aluminum oxyfluoride (AlOF) (Pnma, #62) by r2SCAN -> highest polar LO phonon frequency 944 cm^-1
BaSrGeO4 (P212121, #19) by r2SCAN -> highest polar LO phonon frequency 813 cm^-1